Calculated properties

Formula & Symmetry & Method & Result \\
\hline
Sr$_3$Ir & P6$_3$22, No. 182 & HSE06 & conventional cell volume 325.7 Å³; number of atoms in the cell 8 \\
InGa2Sc3N6 & Amm2 & PBEsol & volume of the conventional unit cell 304.9 Å³; number of formula units Z 2 \\